We ran r²SCAN on hexagonal CuSrSi (space group P-6m2) and found that its volume of the conventional unit cell (3 atoms) is 67.74 Å³. When orthorhombic Sr2SiO4 (space group Pnma) is calculated with HSE06, the volume of the conventional unit cell is 449.4 Å³ and the number of formula units Z is 4. When rhombohedral Cu3PtTa2 (space group R-3m) is calculated with HSE06, the volume of the conventional unit cell (hexagonal axes, Z = 3) is 256.8 Å³. We ran PBEsol on CdTlAsSe (space group R3m) and found that its volume of the conventional unit cell (hexagonal axes, Z = 3) is 351.7 Å³ and its volume per atom is 29.31 Å³. We ran SOGGA11 on cubic NiRuSc2 (space group Fm-3m) and found that its volume of the conventional unit cell (Z = 4) is 269.5 Å³. When monoclinic AgScS2O8 (space group C2/m) is calculated with PBEsol, the volume of the conventional unit cell is 339.7 Å³ and the number of atoms in the cell is 24. When orthorhombic PdNb2Ta (space group Cmmm) is calculated with r²SCAN, the volume of the conventional unit cell is 136.8 Å³ and the number of atoms in the cell is 8. When 3R-MoS2 is calculated with PBE+D3(BJ), the volume of the conventional unit cell (hexagonal axes, 9 atoms) is 154.5 Å³ and the volume per atom is 17.17 Å³. When NaAg11Sb4O16 (space group P2) is calculated with HSE06, the volume of the conventional unit cell (Z = 1) is 448.7 Å³. When monoclinic BAl3N4 (space group C2/m) is calculated with PBEsol, the volume of the conventional unit cell (Z = 4) is 300.5 Å³. When monoclinic La4C4S3O (space group Cm) is calculated with r²SCAN, the volume of the conventional unit cell (24 atoms) is 523.2 Å³. When monoclinic TiZrSr2O6 (space group P2_1/c) is calculated with SevenNet-0 (machine-learned potential), the volume of the conventional unit cell (20 atoms) is 265.9 Å³. We ran r²SCAN on MnCo2Bi (space group Immm) and found that its volume of the conventional unit cell is 114.9 Å³ and its number of atoms in the cell is 8. We ran PBEsol on tetragonal MoVC2 (space group P4/mmm) and found that its volume of the conventional unit cell is 38.38 Å³ and its number of atoms in the cell is 4. When baddeleyite-type TiO2 is calculated with mBEEF, the volume of the conventional unit cell (12 atoms) is 116.4 Å³. When trigonal ZnCdCaO3 (space group P3m1) is calculated with PBEsol, the volume of the conventional unit cell (12 atoms) is 181.2 Å³. When monoclinic Ag5H3F2 (space group C2/m) is calculated with PET-MAD-S 1.6 (machine-learned potential), the volume of the conventional unit cell (Z = 2) is 235.2 Å³. When CrRh5 (space group P4/mmm) is calculated with SevenNet-0 (machine-learned potential), the volume of the conventional unit cell is 84.15 Å³, the number of atoms in the cell is 6 and the volume per atom is 14.03 Å³. When rhombohedral Zn2SrBa (space group R3m) is calculated with WC, the volume of the conventional unit cell (hexagonal axes) is 408.4 Å³ and the number of formula units Z is 3. When cubic SnAuY2 (space group Fm-3m) is calculated with r2SCAN+rVV10, the volume of the conventional unit cell is 393.6 Å³, the number of atoms in the cell is 16 and the volume per atom is 24.60 Å³. We ran HSE03 on tetragonal PdRu3Ti8 (space group P4/mmm) and found that its volume of the conventional unit cell is 183.1 Å³, its number of formula units Z is 1 and its volume per atom is 15.26 Å³. When monoclinic WNiLi4O6 (space group C2) is calculated with PBE, the volume of the conventional unit cell (24 atoms) is 216.7 Å³. When trigonal SnSSe (space group P-3m1) is calculated with LDA, the volume of the conventional unit cell is 138.1 Å³ and the number of atoms in the cell is 6. When rhombohedral Ti2CuMnO6 (space group R3) is calculated with PBEsol, the volume of the conventional unit cell (hexagonal axes) is 301.9 Å³ and the number of atoms in the cell is 30.